DFT results

## GaSr2 [C2/m, #12]
DFT-r2SCAN results
volume: 39.5 Å³/atom